Computed values

Formula; Symmetry; Functional; Enthalpy of formation [eV per atom]
Al6GaP3As4; R3m; PET-OMat-S (machine-learned potential); -0.51